First-principles data

| Crystal | Theory | Remark | Result |
|---|---|---|---|
| AlGaN2 (010) [wurtzite (10-10)] covered by Ba2OTe (001) | r2SCAN+rVV10 | - | work of separation per unit area 1.15 J/m²; shortest film–substrate distance 2.68 Å; interface dipole (ID) -1.83 eV |
| Cd (0001) on top of α-MoB-type WB (110) | r2SCAN+rVV10 | - | interface separation energy 1.78 J/m²; adhesion energy Wad (capped at twice the metal's surface energy) 0.92 J/m²; Young's contact angle 0 deg; interface spacing 2.09 Å |
| InAs (110) covered by SrBi2O4 (100) | r2SCAN+rVV10 | - | work of separation per unit area 0.451 J/m²; shortest film–substrate distance 2.28 Å; interface dipole (ID) -1.88 eV |
| Al3Sc(111) on ZrO2-ended BaZrO3(001) (cubic perovskite structure) | r2SCAN+rVV10 | this method failed its lab check | interface separation energy 1.16 J/m²; adhesion energy Wad (capped at twice the metal's surface energy) 1.16 J/m²; Young's contact angle 103 deg |
| Au (111) covered by LuRh2 (111), coincidence cell 2 | r2SCAN+rVV10 | - | work of separation per unit area 3.41 J/m²; shortest film–substrate distance 2.66 Å; contact potential across the interface -1.40 eV |
| Sr2Sn (100) covered by triclinic HfZrO4 (001) [baddeleyite (001)] | r2SCAN+rVV10 | - | work of separation per unit area 1.03 J/m²; shortest film–substrate distance 2.38 Å; interface dipole (ID) 1.30 eV |
| P21/m V2O5(001) on R-3 CrGeTe3(0001) | r2SCAN+rVV10 | - | work of separation per unit area 0.29 J/m²; shortest film–substrate distance 2.96 Å; interface dipole (ID) 2.00 eV |
| AlSb (110) covered by Ti5Si3 (10-10) | r2SCAN+rVV10 | this method failed a lab check: work of separation | work of separation per unit area 2.20 J/m² |
| Ta2AlC (0001) covered by Mo5Si3 (101) | r2SCAN+rVV10 | - | work of separation per unit area 5.00 J/m²; shortest film–substrate distance 2.49 Å; contact potential across the interface -0.45 eV |
| Cr (110) covered by Cu3Au (110) | r2SCAN+rVV10 | - | work of separation per unit area 3.74 J/m²; shortest film–substrate distance 2.47 Å; contact potential across the interface -0.35 eV |
| Fm-3m CoSi2(111) on Pmc21 ScAlN2(110) [wurtzite (10-10)] | r2SCAN+rVV10 | this method failed a lab check: work of separation | work of separation per unit area 1.92 J/m² |
| WS2 (0001) covered by LiF (100), coincidence cell 2 | r2SCAN+rVV10 | - | work of separation per unit area 0.303 J/m²; shortest film–substrate distance 2.87 Å; interface dipole (ID) -0.0515 eV |
| MgTa2O6 (100) covered by TiO2 (100) (P4_2/mnm) | r2SCAN+rVV10 | - | work of separation per unit area 2.66 J/m²; shortest film–substrate distance 1.90 Å; interface dipole (ID) -0.416 eV |
| Nb (110) on top of cubic perovskite-type KTaO3 (110) | r2SCAN+rVV10 | this method failed a lab check: a work of adhesion's change between two substrates | interface separation energy 1.91 J/m²; adhesion energy Wad (capped at twice the metal's surface energy) 1.91 J/m²; Young's contact angle 103 deg |
| P-6m2 MoP(0001) on Cmc21 Ag2GeS3(010) | r2SCAN+rVV10 | this method failed a lab check: work of separation | work of separation per unit area 3.63 J/m² |
| TiN (001) on top of zircon-type ZrSiO4 (100) | r2SCAN+rVV10 | this method failed a lab check: a work of adhesion's change between two substrates | interface separation energy 0.760 J/m²; adhesion energy Wad (capped at twice the metal's surface energy) 0.760 J/m²; Young's contact angle 125 deg |
| NdPdBi (100) covered by Ag2BaGeS4 (001) | r2SCAN+rVV10 | - | work of separation per unit area 1.21 J/m²; shortest film–substrate distance 2.66 Å; interface dipole (ID) 0.43 eV |
| SiGe (110) covered by CuInO2 (11-20) | r2SCAN+rVV10 | - | work of separation per unit area 2.27 J/m²; shortest film–substrate distance 1.63 Å; interface dipole (ID) -1.37 eV |
| BiGaO3 (010) covered by GdScO3 (110) | r2SCAN+rVV10 | - | work of separation per unit area 1.43 J/m²; shortest film–substrate distance 2.11 Å; interface dipole (ID) 1.29 eV |
| Ti (0001) on top of bixbyite-type Sc2O3 (110) | r2SCAN+rVV10 | this method failed a lab check: a work of adhesion's change between two substrates | interface separation energy 2.07 J/m²; adhesion energy Wad (capped at twice the metal's surface energy) 2.07 J/m²; Young's contact angle 97.9 deg |
| P4/mmm CoPt(101) on Pmmn Cu3Al(100) | r2SCAN+rVV10 | - | work of separation per unit area 3.97 J/m²; shortest film–substrate distance 2.55 Å; contact potential across the interface 0.33 eV |
| NaErS2 (0001) covered by Cd (0001) | r2SCAN+rVV10 | this method failed a lab check: work of separation | work of separation per unit area 0.436 J/m² |
| Ca4Bi2O (001) covered by SnO2 (100) | r2SCAN+rVV10 | - | work of separation per unit area 1.36 J/m²; shortest film–substrate distance 2.17 Å; interface dipole (ID) 2.28 eV |
| Os(0001) on ReB2(11−20) (rhenium diboride structure) | r2SCAN+rVV10 | - | interface separation energy 5.53 J/m²; adhesion energy Wad (capped at twice the metal's surface energy) 5.53 J/m²; Young's contact angle 59 deg; interface spacing 1.86 Å |
| P63mc Ru7B3(0001) on P63/mmc Ti(0001) | r2SCAN+rVV10 | - | work of separation per unit area 6.12 J/m²; shortest film–substrate distance 2.41 Å; contact potential across the interface -0.0335 eV |
| NiFe2O4 (011) [spinel (111)] covered by CaH2 (001) | r2SCAN+rVV10 | - | work of separation per unit area 2.25 J/m²; shortest film–substrate distance 0.99 Å; interface dipole (ID) -1.82 eV |
| PbSe (100) covered by YInO3 (10-10) | r2SCAN+rVV10 | - | work of separation per unit area 1.23 J/m²; shortest film–substrate distance 2.34 Å; interface dipole (ID) -0.81 eV |
| Y3GaO6 (110) covered by BaWO4 (101) | r2SCAN+rVV10 | - | work of separation per unit area 1.13 J/m²; shortest film–substrate distance 2.27 Å; interface dipole (ID) -0.68 eV |
| trigonal La2O3 (0001) covered by CaIn2P2 (0001) | r2SCAN+rVV10 | - | work of separation per unit area 0.74 J/m²; shortest film–substrate distance 3.25 Å; interface dipole (ID) 0.45 eV |
| Pnma GeS(100) on R-3c Cr2O3(0001) | r2SCAN+rVV10 | - | work of separation per unit area 0.750 J/m²; shortest film–substrate distance 2.01 Å; interface dipole (ID) 0.454 eV |
| BPO4 (100) covered by Sr3SiO5 (101) | r2SCAN+rVV10 | - | work of separation per unit area 1.57 J/m²; shortest film–substrate distance 1.35 Å; interface dipole (ID) -2.79 eV |
| LaMg3 (111) covered by TaNi2 (110) | r2SCAN+rVV10 | - | work of separation per unit area 2.80 J/m²; shortest film–substrate distance 2.48 Å; contact potential across the interface 1.47 eV |